DFT results

DFT (r2SCAN) predicts that BrCu in P63/mmc, #194 has a ρ_calc of 5.35 g/cm^3 and a cohesive energy of 2.90 eV atom⁻¹. In the lab, BrCu (F-43m) shows a cohesive energy of 133 kcal/mol. In the lab, BrCu (γ, F-43m) shows a density of 5.137 g/cm³ (289 K, pycnometry).
DFT (PBE) predicts that Os3TaTm2 in P63/mmc, #194 (spin-restricted) has a ρ_calc of 16.20 g/cm^3 and a DOS(E_F) of 1.21 per eV per atom.
DFT (PBE) gives titanite-type CaSi2O5 in C2/c a ρ_calc of 3.53 g/cm^3, a ΔE vs. competing phases of 96 meV per atom and a cohesive energy of 6.16 eV atom⁻¹.
DFT (r2SCAN) gives AgHgSI in I212121 a ρ_calc of 6.34 g/cm^3, a ΔE vs. competing phases of 34 meV per atom and a cohesive energy of 2.14 eV atom⁻¹. Experimentally, AgHgSI (high-temperature orthorhombic) has a density of 6.67 g/cm³ (directly measured density).
DFT (r2SCAN) predicts that Li2MgS2 in P-3m1, #164 has a ρ_calc of 2.11 g/cm^3, a ΔE vs. competing phases of 21 meV per atom and a cohesive energy of 3.71 eV atom⁻¹.
r2SCAN+U gives CaFe2O4 in C2/c, #15 a ρ_calc of 4.18 g/cm^3 and a ΔE vs. competing phases of 58 meV per atom. Experiment gives CaFe2O4 (Pnma) a density of 4.68 g/cm³.
DFT (r2SCAN) gives Ge2N3Na in Cmc21, #36 a ρ_calc of 4.77 g/cm^3, a ΔE vs. competing phases of 31 meV per atom and a cohesive energy of 4.18 eV atom⁻¹.
DFT (r2SCAN) gives LaPtSn in P-6m2, #187 a ρ_calc of 10.03 g/cm^3, a cohesive energy of 5.40 eV atom⁻¹ and a DOS(E_F) of 0.474 per eV per atom.
DFT (r2SCAN) predicts that Ba4Fe3O12Ti in Cm, #8 has a ρ_calc of 6.03 g/cm^3 and a ΔE vs. competing phases of 10 meV per atom.
r2SCAN+rVV10 gives BrFNbO in Imm2, #44 a ρ_calc of 4.72 g/cm^3, a ΔE vs. competing phases of 46 meV per atom and a cohesive energy of 5.42 eV atom⁻¹.
DFT (r2SCAN) gives HRb in Cmcm, #63 a ρ_calc of 2.90 g/cm^3, a ΔE vs. competing phases of 37 meV per atom and a cohesive energy of 1.76 eV atom⁻¹. When HRb (Fm-3m) is measured, the cohesive energy is 1.82 eV per atom. When HRb (cubic, Fm-3m) is measured, the density is 2.6 g/cm³ (298 K).
DFT (r2SCAN) gives Eu2O10RbTa3 in P4/mmm, #123 a ρ_calc of 7.72 g/cm^3, a cohesive energy of 6.75 eV atom⁻¹ and a DOS(E_F) of 0.27 per eV per atom.